Simulation summary

With r2SCAN, we obtain for HoAsS [Pnma] an isochoric heat capacity (50 K) of 20.7 J/(mol K), an isochoric heat capacity (100 K) of 46.5 J/(mol K), an isochoric heat capacity (200 K) of 65.1 J/(mol K), an isochoric heat capacity (298 K) of 70.2 J/(mol K), an isochoric heat capacity (600 K) of 73.5 J/(mol K) and an isochoric heat capacity (1000 K) of 74.4 J/(mol K). With r2SCAN, we obtain for Mn3VS6 (manganese vanadium sulfide) [R3] an energy above hull of 43 meV/atom, a cohesive energy of 4.16 eV/atom, a states at Fermi level of 0.31 per eV per atom, an unenhanced Sommerfeld coefficient of 7.3 mJ/(mol K²) and a density of 3.80 g/cm³. Calculations on Ba2PdCu3Ge4 (barium palladium copper germanide) [P-4m2] with r2SCAN yield an energy above hull of 76 meV/atom, a cohesive energy of 3.93 eV/atom, a states at Fermi level of 0.48 per eV per atom, an unenhanced Sommerfeld coefficient of 11.4 mJ/(mol K²) and a density of 7.01 g/cm³. With PBEsol+DMFT, we obtain for PbNiBiF (lead nickel bismuth fluoride) [P4/nmm] an electronic heat capacity coefficient γ of 7.356 mJ/(mol K²).